Simulation summary

NaLiBeF4 (space group R-3), temperature: 300 | Boltzmann equation in r2SCAN | mean fractional phonon linewidth at T = 300 K from r²SCAN Boltzmann transport calculations: 8.3 %
rutile titanium dioxide (space group No. 136), temperature: 300 | Boltzmann equation in r2SCAN | mean fractional phonon linewidth at T = 300 K from r²SCAN Boltzmann transport calculations: 20.3 %
Ra2GeO4 (space group Pnma), temperature: 300 | Boltzmann equation in r2SCAN | mean fractional phonon linewidth at T = 300 K from r²SCAN Boltzmann transport calculations: 8.6 %
K<sub>3</sub>AsO<sub>4</sub> (space group No. 62), temperature: 300 | Boltzmann equation in r2SCAN | mean fractional phonon linewidth at T = 300 K from r²SCAN Boltzmann transport calculations: 11.9 %